Computed values

formula  symmetry  case  theory  result
La2Rh4AlGe3  P-4m2  neutral vacancy on the Al sublattice (V(Al)), supercell of 40 atoms  DFT-HSE06  density of states within about 0.4 eV of the Fermi energy 0.487 states/eV per atom
MgRh6SiAs3  P-6m2  neutral Mg-on-As antisite, 33-atom cell  DFT-PBEsol  density of states within about 0.4 eV of the Fermi energy 0.442 states/eV per atom
Na2ScMnSe4  P2/m  -  DFT-PBEsol  density of states within about 0.4 eV of the Fermi energy 0.236 states/eV per atom; degree of spin polarisation around E_F 82.92 %; arithmetic mean of the Voigt and Reuss shear moduli 24.95 GPa; Hill Young's modulus E_H 63.61 GPa; highest Γ-point phonon frequency of the simulation cell 264.8 cm-1; maximum atom-resolved spin moment 3.763 μB
W3PtS6Se2  C2/m  -  rev-vdW-DF2  density of states within about 0.4 eV of the Fermi energy 0.407 states/eV per atom